At the DFT-r2SCAN level, the potassium nickel oxide K2NiO2 (R-3m) shows a magnetic moment of 0.00 μB/formula unit.
According to DFT-r2SCAN, the V-Ru-Rh compound V2Ru3Rh3 (Pmmm) has a magnetic moment of 0.28 μB/formula unit.
At the r²SCAN+rVV10 level, the tin niobium telluride Sn2NbTe6 (P6_3/mmc) (remark: the magnetic order is undecided) shows a magnetic moment of 0.87 μB/formula unit.
At the r²SCAN+rVV10 level, Ni2SbAsO8 (Imm2) (remark: another spin order may be lower) shows a magnetic moment of 2.00 μB/formula unit.